Computed values

chalcopyrite LiInS2 by r2SCAN+rVV10 -> density 3.44 g/cm³, energy above competing phases -46 meV/atom, cohesive energy 3.73 eV/atom; vs experiment: LiInS2 (orthorhombic, Pna21): density 3.54 g/cm³
NaCrAs2O7 (No. 5) by r2SCAN+U -> density 4.24 g/cm³